DFT results

| Formula | Symmetry | Theory | Result |
|---|---|---|---|
| GaSc₄N₅ | I4/m | MS1 | unit-cell volume 225.0 Å³; number of formula units Z 2 |
| zinc monoarsenide (ZnAs) | Pbca | vdW-DF-cx | unit-cell volume 307.2 Å³; number of atoms in the cell 16 |
| InGaP2 | Pmn21 | PET-OMAD-S (machine-learned potential) | unit-cell volume (8 atoms) 181.3 Å³; volume per atom 22.66 Å³ |
| LaNbO4 | I41/a | PBE | unit-cell volume (24 atoms) 346.6 Å³ |
| K2Na2ZnCd3Bi2Sb2 | Cm | PBEsol | unit-cell volume 712.8 Å³; number of formula units Z 2; volume per atom 29.70 Å³ |
| SnCuPd₂ | Fm-3m | BEEF-vdW | unit-cell volume 259.9 Å³; number of atoms in the cell 16 |
| AlGaIn₃Sb₅ | Cm | BLYP | unit-cell volume (20 atoms) 722.1 Å³ |
| copper(I) arsenide (Cu₃As) | Pm-3m | B3LYP | unit-cell volume 100.8 Å³; number of atoms in the cell 4 |
| TiGeSi | Fdd2 | PBEsol | unit-cell volume 352.0 Å³; number of atoms in the cell 24; volume per atom 14.67 Å³ |
| L12 TaRh3 | Pm-3m | PBEsol | unit-cell volume 56.90 Å³; number of atoms in the cell 4; volume per atom 14.22 Å³ |
| LaCa₇ | P-6m2 | WC | unit-cell volume 311.8 Å³; number of formula units Z 1 |
| Al₂Ni₉Sc | P4/mmm | r²SCAN | unit-cell volume 137.2 Å³; number of atoms in the cell 12; volume per atom 11.43 Å³ |
| GaAlIn₂P₂As₂ | Ima2 | r²SCAN | unit-cell volume 774.5 Å³; number of atoms in the cell 32; volume per atom 24.20 Å³ |
| SrMoP₂O₈ | P-1 | r2SCAN+U | unit-cell volume 326.4 Å³; number of formula units Z 2 |
| Cu₄SiGeTe₆ | Cm | HSE06 | unit-cell volume (24 atoms) 640.6 Å³ |
| Sc₄Si | Fm-3m | r²SCAN | unit-cell volume (120 atoms) 2677 Å³ |
| EuSeO3 | Pmn21 | r²SCAN | unit-cell volume 170.3 Å³; number of atoms in the cell 10 |
| GdMnO4 | I41/amd | r2SCAN+U | unit-cell volume 324.0 Å³; number of atoms in the cell 24; volume per atom 13.50 Å³ |
| Hf₄InN₄ | I4/m | r²SCAN | unit-cell volume 256.2 Å³; number of formula units Z 2 |
| Pd₇Fe₂ | Fmmm | r²SCAN | unit-cell volume 521.6 Å³; number of formula units Z 4 |
| cubic sodium tetraselenoantimonate | I-43m | HSE06 | unit-cell volume 425.6 Å³; number of formula units Z 2; volume per atom 26.60 Å³ |
| alpha-P4S4 | C2/c | r2SCAN+rVV10 | unit-cell volume (32 atoms) 741.8 Å³; volume per atom 23.18 Å³ |
| Ag₆La₂Sr | P6/mmm | PBEsol | unit-cell volume (9 atoms) 217.7 Å³ |
| SrCaS4 | P2/c | optB88-vdW | unit-cell volume 294.7 Å³; number of atoms in the cell 12; volume per atom 24.56 Å³ |
| IrRh₂Ti | P4/mmm | r²SCAN | unit-cell volume (Z = 1) 56.20 Å³; volume per atom 14.05 Å³ |
| Be₂B₆O₁₁ | P-1 | r²SCAN | unit-cell volume 2161 Å³; number of formula units Z 16; volume per atom 7.110 Å³ |
| Sn5S7 | C2/m | r2SCAN+rVV10 | unit-cell volume (24 atoms) 565.2 Å³; volume per atom 23.55 Å³ |
| AlBi₂S₄Cl | C2/m | PET-OMAD-S (machine-learned potential) | unit-cell volume (Z = 2) 354.3 Å³ |
| PtAl₂Fe₉ | P-3m1 | PBEsol | unit-cell volume (Z = 1) 141.3 Å³; volume per atom 11.78 Å³ |
| Ge2SiC | Pmn21 | r²SCAN | unit-cell volume 120.9 Å³; number of atoms in the cell 8 |
| Cd₂Ca₅ | C2/c | PBEsol | unit-cell volume 936.5 Å³; number of formula units Z 4 |
| AuLa₄LiO₈ | Cmmm | PBE | unit-cell volume 419.7 Å³; number of formula units Z 2; volume per atom 14.99 Å³ |